Computed values

SG4 run on YP5 [P21/m] finished: volume of the unit cell = 230.3 Å³, number of atoms in the cell = 12
MS0 run on KCa₄Sb₃ (potassium calcium antimonide) [No. 123] finished: unit cell volume = 325.6 Å³, number of formula units Z = 1
HSE run on Ca₂SnS₄ (calcium tin sulfide) [No. 55] finished: volume of the unit cell (Z = 2) = 319.2 Å³, volume per atom = 22.80 Å³
r2SCAN+D3(BJ) run on Zn₄Hg₄S₇Se [No. 156] finished: conventional cell volume = 363.1 Å³, number of atoms in the cell = 16, volume per atom = 22.69 Å³
r²SCAN run on LiWO₃ (lithium tungsten oxide) [No. 221] finished: conventional cell volume = 57.60 Å³, number of formula units Z = 1
PET-OMAD-S (machine-learned potential) run on Au₃InSbBi [No. 11] (remark: doubtful: it relaxed to a cell whose proportions differ from the given one's by over 8%) finished: unit-cell volume (12 atoms) = 265.2 Å³
SevenNet-0 (machine-learned potential) run on HgZn₃S₄ (mercury zinc sulfide) [No. 8] finished: cell volume = 349.4 Å³, number of formula units Z = 2
PET-OMat-S (machine-learned potential) run on intermetallic NiFe [No. 187] finished: cell volume V = 22.43 Å³, number of atoms in the cell = 2
HSE06+D3(BJ) run on Y₃LaO₄Br₂I₂ [No. 107] finished: cell volume (Z = 2) = 511.9 Å³
DFT-LDA run on VTa2CN2 [P3m1] finished: volume of the unit cell (Z = 1) = 59.65 Å³, volume per atom = 9.942 Å³
r²SCAN run on TiCoAs (titanium cobalt arsenide) [No. 62] finished: cell volume V (12 atoms) = 159.2 Å³
r²SCAN run on WSnF₅ (tungsten tin fluoride) [No. 15] finished: cell volume = 425.7 Å³, number of atoms in the cell = 28, volume per atom = 15.20 Å³
r²SCAN run on LiBH₄ [No. 216] finished: volume of the unit cell = 198.7 Å³, number of formula units Z = 4
GGA-PBEsol run on Li₂BaCd₂Ge₂ (lithium barium cadmium germanide) [No. 166] finished: cell volume (hexagonal axes, 21 atoms) = 463.8 Å³
r2SCAN+rVV10 run on BaNb2O6 [Pbam] finished: unit-cell volume = 247.3 Å³, number of formula units Z = 2
r²SCAN run on Ag₃Al₁₁O₁₈ (silver aluminum oxide) [No. 12] finished: unit cell volume = 643.8 Å³, number of formula units Z = 2